Calculated properties

AcMnIO6 in P312 was studied in r2SCAN meta-GGA, where its mean Bader basin volume (Mn) equals 10.1 Å³, its mean Bader basin volume (Ac) equals 23.0 Å³, its mean Bader basin volume (I) equals 8.4 Å³ and its mean Bader basin volume (O) equals 15.2 Å³.
Within DD-RSH-CAM, O vacancy in SrBi2O4 in C2/m (site 4i at 0.33 0 0.58) is found to have a transition level above valence band (+2/+1) of 2.78 eV, a transition level below conduction band (+2/+1) of 2.03 eV, a transition level above valence band (+1/0) of 2.92 eV and a transition level below conduction band (+1/0) of 1.89 eV.
Hg3Mg5S7Se in P3m1 (+2% biaxial strain in the (0001) plane) was studied in DFT (PBEsol), where its mean electron mass equals 0.12 electron masses.
Within r²SCAN+U+rVV10, cesium strontium chromium chloride (CsSrCrCl$_{6}$) in No. 149 is found to have a magnetisation of 0.11 T.
Within r²SCAN+rVV10, yttrium selenide (Y$_{5}$Se$_{7}$) in No. 12 is found to have a least plasma energy over polarisations of 0.93 eV, a ratio of the second-greatest to the greatest of the three principal plasma energies of 0.47, a share of sunlight that a flat surface absorbs of 76 %, a transmittance of daylight through a film 10 nm thick of 85 %, a plasmonic quality −ε1/ε2 at 633 nm of 0.00 and a reflectance at 633 nm of 17 %.
Within r2SCAN meta-GGA, allabogdanite (Fe$_{2}$P) in No. 62 is found to have an energy of formation of -0.3 eV per atom. When Fe2P (P-62m) is measured, the formation enthalpy is -161 kJ/mol (298 K).
Within r²SCAN+rVV10 with HSE06 band edges, C2/c LaNbO4(22-1) on F-43m AlP(111)A, fit 2 is found to have a valence offset (film less substrate) of -2.87 eV and a conduction offset (film less substrate) of 0.121 eV.
Ba(VO)2(PO4)2 in P21/c was studied in r²SCAN+U, where its elastic constant (C11) equals 184 GPa, its elastic constant (C12) equals 52.2 GPa, its elastic constant (C13) equals 52.8 GPa, its elastic constant (C22) equals 103 GPa, its elastic constant (C23) equals 69.4 GPa and its elastic constant (C33) equals 93.5 GPa.
Within r²SCAN+U+rVV10, cesium tin vanadium bromide (Cs$_{2}$SnVBr$_{6}$) in No. 225 is found to have an electron density of states mass of 3.5 m_e, an effective density of conduction states at 300 K of 1.6e+20 per cm³, a distance to the next conduction band of its spin of 0.00 eV, a hole mass of 14 m_e, a hole density of states mass of 17 m_e and an effective density of valence states at 300 K of 1.7e+21 per cm³.
Within PBEsol+DMFT at 600 K with a fixed double counting, CoRu in Pmma (double counting: fixed, bands: pbesol, kelvin: 600) is found to have a resistivity's change with a tenth of the assumed scattering rate of 69 %.
Within r²SCAN with HSE06 band edges, interstitial Zr in perovskite CaZrS3 in Pnma (in the growth that favours it most) (remark: further charges may be stable) is found to have a formation energy with Fermi level at valence band top (charge +4) of -3.81 eV, a formation energy with Fermi level at valence band top (charge +3) of -2.36 eV, a formation energy with Fermi level at valence band top (charge +2) of -0.67 eV and a formation energy with Fermi level at valence band top (charge +1) of 1.22 eV.
The (010) surface of KCu2VS4 in Ama2 (ending in S over K) was studied in r2SCAN meta-GGA, where its surface energy equals 0.1 J/m².